compound & space group & functional & result \\
\hline
lutetium gold gallium sulfide LuAu2GaS4 & I-4, tetragonal & DFT-PBEsol & lowest optical-branch frequency at the BZ center (negative for an imaginary mode) -37.39 cm⁻¹ \\
CoPt2Ni2 & I4mm & SevenNet-l3i5 (machine-learned potential) & lowest optical-branch frequency at the BZ center (negative for an imaginary mode) 71.34 cm⁻¹ \\
InAlO3 & R3m & PET-OMat-S (machine-learned potential) & lowest optical-branch frequency at the BZ center (negative for an imaginary mode) 178.0 cm⁻¹; lattice thermal conductivity at 300 K, averaged over x, y and z 22.75 W/(m·K); κL perpendicular to c at 300 K 24.36 W/(m·K); κph ∥ c at 300 K 19.52 W/(m·K); isotopically pure lattice thermal conductivity κ_pure at 300 K, averaged over x, y and z 22.79 W/(m·K) \\
cobalt nitride Co2N & Pnnm, orthorhombic & PET-OMat-S (machine-learned potential) & lowest optical-branch frequency at the BZ center (negative for an imaginary mode) 111.2 cm⁻¹ \\